{"formula": "hcp In", "xc": "SCAN", "volume of the conventional unit cell (2 atoms) [Å³]": 51.93}
{"formula": "LiRh2In", "sg": "Fm-3m", "xc": "r2SCAN", "volume of the conventional unit cell (16 atoms) [Å³]": 236.0}
{"formula": "MgCo5", "sg": "P-62m", "xc": "r2SCAN", "remark": "doubtful: it relaxed to a cell whose proportions differ from the given one's by over 8%", "volume of the conventional unit cell [Å³]": 77.49, "number of atoms in the cell": 6, "volume per atom [Å³]": 12.91}
{"formula": "Ta2CS", "sg": "Amm2", "xc": "PBE", "volume of the conventional unit cell [Å³]": 351.3, "number of formula units Z": 6}
{"formula": "Mn5O4", "sg": "C222", "xc": "r2SCAN", "volume of the conventional unit cell (Z = 4) [Å³]": 461.2, "volume per atom [Å³]": 12.81}
{"formula": "MnRhGe", "sg": "Pnma", "xc": "r2SCAN", "volume of the conventional unit cell [Å³]": 178.6, "number of atoms in the cell": 12, "volume per atom [Å³]": 14.88}
{"formula": "Ca3PbSe4", "sg": "Pm-3m", "xc": "PET-OMAD-S (machine-learned potential)", "volume of the conventional unit cell [Å³]": 209.8, "number of atoms in the cell": 8}
{"formula": "GeF4", "sg": "I-43m", "xc": "r²SCAN+rVV10", "volume of the conventional unit cell (10 atoms) [Å³]": 146.0}
{"formula": "Li4Mg2SiSe2", "sg": "P-3m1", "xc": "r2SCAN", "volume of the conventional unit cell [Å³]": 174.4, "number of formula units Z": 1}
{"formula": "Fe2W Laves phase", "xc": "MACE-MPA-0 (machine-learned potential)", "volume of the conventional unit cell [Å³]": 146.4, "number of atoms in the cell": 12}
{"formula": "C15 LaRu2", "sg": "Fd-3m", "xc": "LDA", "volume of the conventional unit cell (Z = 8) [Å³]": 429.1}
{"formula": "Rh4As4Te3S", "sg": "Cm", "xc": "MACE-MPA-0 (machine-learned potential)", "volume of the conventional unit cell [Å³]": 482.3, "number of formula units Z": 2}
{"formula": "face-centered cubic Th", "xc": "PBEsol", "volume of the conventional unit cell [Å³]": 121.6, "number of atoms in the cell": 4, "volume per atom [Å³]": 30.40}
{"formula": "ordered Hf0.5Ti0.5B2", "sg": "P6/mmm", "xc": "r2SCAN", "volume of the conventional unit cell (6 atoms) [Å³]": 55.20}
{"formula": "Ni2SO", "sg": "P4/mmm", "xc": "CHGNet 0.3.0 (machine-learned potential)", "volume of the conventional unit cell [Å³]": 46.12, "number of formula units Z": 1}
{"formula": "TaIrCu2Ni2", "sg": "Imm2", "xc": "MS-PBEl", "volume of the conventional unit cell (Z = 2) [Å³]": 145.6, "volume per atom [Å³]": 12.13}
{"formula": "Li2Ni2O3", "sg": "Pmmm", "xc": "r2SCAN", "volume of the conventional unit cell (7 atoms) [Å³]": 64.54}
{"formula": "TlGa3Al4I16", "sg": "P2", "xc": "HSEsol", "volume of the conventional unit cell [Å³]": 944.2, "number of atoms in the cell": 24}
{"formula": "MnGa2Br8", "sg": "C2/m", "xc": "r²SCAN+U+rVV10", "volume of the conventional unit cell [Å³]": 676.1, "number of formula units Z": 2}
{"formula": "Ni2Cu2Zn3Ge", "sg": "Pn-3m", "xc": "r²SCAN+rVV10", "volume of the conventional unit cell (Z = 2) [Å³]": 192.2}
{"formula": "ScTiCN", "sg": "R3m", "xc": "PBE", "volume of the conventional unit cell (hexagonal axes) [Å³]": 130.3, "number of formula units Z": 3, "volume per atom [Å³]": 10.86}
{"formula": "Cu2HgI4", "sg": "I-4", "xc": "r²SCAN+D4", "volume of the conventional unit cell [Å³]": 459.2, "number of formula units Z": 2, "volume per atom [Å³]": 32.80}
{"formula": "LiMnN", "sg": "P4/mmm", "xc": "r2SCAN", "volume of the conventional unit cell (3 atoms) [Å³]": 33.33, "volume per atom [Å³]": 11.11}
{"formula": "WMo2CrN4", "sg": "P-3m1", "xc": "PBE", "volume of the conventional unit cell (Z = 1) [Å³]": 77.83, "volume per atom [Å³]": 9.729}